[hybrid DFT (HSE06)] Al1 Ca1 H24 Ir2 Re1 Y4 [R3m]: calculated direct band gap = 2.91 eV
[PET-MAD-S 1.6 (machine-learned potential)] As4 In8 P1 Sb3 [R3m]: average volume per atom = 30.4 Å³ per atom
[DFT (r2SCAN)] Al1 As1 In1 P1 [P3m1]: enthalpy of formation = -0.50 eV/atom
[DFT (r2SCAN)] Ni2 Sc1 Zn3 [P6/mmm]: reflectivity for light of wavelength 450 nm = 51 %, reflectivity for light of wavelength 550 nm = 51 %, reflectivity for light of wavelength 633 nm = 48 %, reflectivity for light of wavelength 650 nm = 50 %